Simulation summary

K3NaPu2O9 in P-3m1 by r2SCAN+U => magnetic moment 0.00 μB/formula unit
Fe₆Ga₃AlV₂ in Immm, orthorhombic by DFT-r2SCAN (remark: doubtful; another spin order may be lower) => magnetic moment 1.04 μB/formula unit
L12 MnPt₃ by DFT-PBEsol => magnetic moment 4.18 μB/formula unit
YbBO₃ in C2/c, monoclinic by DFT-r2SCAN (remark: the magnetic order is undecided) => magnetic moment 1.0 μB/formula unit
BaLa3W8Si8C4 in P4/mmm by DFT-r2SCAN => magnetic moment 0.00 μB/formula unit
phenakite-type Be₂GeO₄ by DFT-r2SCAN => magnetic moment 0.00 μB/formula unit
Nb₃Cr₃N in Fd-3m, cubic by DFT-r2SCAN => magnetic moment 0.67 μB/formula unit
CuTa₃S₆ in P6₃/mcm, hexagonal by r2SCAN+rVV10 => magnetic moment 0.00 μB/formula unit
Zr₆NiBi₂ in P-62m, hexagonal by DFT-r2SCAN => magnetic moment 0.00 μB/formula unit
Cr₄FeAl₅ in P4/mmm, tetragonal by PBEsol+SOC (remark: another spin order may be lower) => magnetic moment 11.25 μB/formula unit
TlTiSe2 in C2/c by DFT-PBEsol (remark: another spin order may be lower) => magnetic moment 1.00 μB/formula unit
CrIr₅ in Cmmm, orthorhombic by optB88-vdW => magnetic moment 0.96 μB/formula unit